Simulation summary

## CuINZn (R3m, no. 160)
DFT (PBE) results
unit-cell volume (hexagonal axes, Z = 3): 216.1 Å³

## L12 MnNi₃
DFT (LDA) results
unit cell volume (Z = 1): 41.29 Å³
volume per atom: 10.32 Å³

## C1b AuMnSb
PET-OMat-S (machine-learned potential) results
remark: not the ground state
unit-cell volume: 270.4 Å³
number of formula units Z: 4

## CaMgO₂ (R3̄m, no. 166)
DFT (LDA) results
unit-cell volume (hexagonal axes): 132.1 Å³
number of atoms in the cell: 12
volume per atom: 11.01 Å³

## Hg₃S₄Sn (P4̄3m, no. 215)
DFT (r2SCAN) results
volume of the conventional unit cell (Z = 1): 222.6 Å³

## V9MoW (Cm)
SG4 results
volume of the unit cell (Z = 2): 296.6 Å³
volume per atom: 13.48 Å³

## Nb2Co2AlSb (I-42d)
DFT (r2SCAN) results
unit cell volume: 395.8 Å³
number of formula units Z: 4

## GeO₂S₂Sr₂ (C2/m, no. 12)
DFT (r2SCAN) results
unit cell volume: 259.0 Å³
number of formula units Z: 2